Simulation summary

## Li2ICl in P4/mmm
PBE results
remark: doubtful: it includes the strain energy of another functional's geometry
energy of mixing from LiCl and LiI in the Fm-3m structure: 77.45 meV/atom